* SrLa2Cu2O6 in I4/mmm: r2SCAN+U largest local spin moment inside an integration sphere 0.58 μB
* monoclinic Cu2FeIn2MnO8 in P2_1/m: r2SCAN+U (remark: the magnetic order is undecided) magnetization M 0.07 μ_B/atom
* monoclinic Cl7K3Pa in Cm: r2SCAN+rVV10 magnitude of ms(Pa) with SOC 0.85 μB, total spin magnetic moment with spin-orbit coupling 0.93 μB per formula unit
* orthorhombic AlCsSb4 in Pnma, temperature: 300: r2SCAN+rVV10 lattice contribution to the thermal conductivity at 300 K, maximized over direction (Boltzmann equation, r2SCAN functional) 3.25 W/mK, mean κ_lat at 300 K with no phonon–isotope scattering (r2SCAN phonon BTE) 1.61 W/mK, 4-phonon to total scattering rate ratio for heat-carrying modes (phonon BTE, r2SCAN, 300 K) 13.0 %, Λ at κ_cum/κL = 0.5 (r2SCAN phonon BTE, 300 K) 18.1 nm, r2SCAN-BTE κl ∥ a at 300 K 0.78 W/mK, lattice contribution to the thermal conductivity along b at 300 K (Boltzmann transport, r2SCAN meta-GGA) 3.25 W/mK